1. cubic CuY in No. 221: PET-OMATPES (a learned potential that was trained on r2SCAN), at its own relaxed structure and not DFT's cell volume V (Z = 1) 41.48 Å³
2. orthorhombic P5Sc4Zr in No. 71: r2SCAN meta-GGA cell volume V (Z = 2) 373.4 Å³, volume per atom 18.67 Å³
3. trigonal Co2CuNb3 in No. 164: AM05 cell volume V (Z = 1) 84.33 Å³, volume per atom 14.05 Å³
4. rhombohedral S2Zr in No. 166: rVV10 cell volume V (hexagonal axes) 212.6 Å³, number of atoms in the cell 9
5. cubic BaO3Ti: SCAN cell volume V (Z = 1) 63.50 Å³, volume per atom 12.70 Å³
6. tetragonal CoIn6 in No. 123: HISS cell volume V 158.5 Å³, number of atoms in the cell 7
7. cubic PdRhY2 in No. 225: r2SCAN meta-GGA cell volume V 330.7 Å³, number of atoms in the cell 16, volume per atom 20.67 Å³
8. orthorhombic N5Nb3 in No. 63: DFT (PBEsol) cell volume V (Z = 4) 404.5 Å³
9. rhombohedral ordered In0.5Al0.5Bi in No. 166: PET-OMAD-S (machine-learned potential) cell volume V (hexagonal axes) 331.9 Å³, number of atoms in the cell 12, volume per atom 27.66 Å³
10. Y6AlGaN2 in Fm-3m: DFT (PBEsol) cell volume V 835.6 Å³, number of formula units Z 4
11. Na7As in P4/mmm: r2SCAN meta-GGA cell volume V 237.8 Å³, number of atoms in the cell 8
12. trigonal Ba2Cl6Mg in No. 147: r2SCAN+rVV10 cell volume V 227.2 Å³, number of formula units Z 1
13. rhombohedral AlBIn5N7 in No. 160: r2SCAN meta-GGA cell volume V (hexagonal axes) 463.2 Å³, number of atoms in the cell 42
14. tetragonal CGeSn2 in No. 115: PET-OMat-S (machine-learned potential) cell volume V (4 atoms) 90.61 Å³
15. orthorhombic CdGeLi2S4 in No. 31: DFT (PBE) cell volume V (16 atoms) 349.3 Å³
16. tetragonal AgPdSc2 in No. 123: DFT (PBEsol) cell volume V (4 atoms) 73.56 Å³, volume per atom 18.39 Å³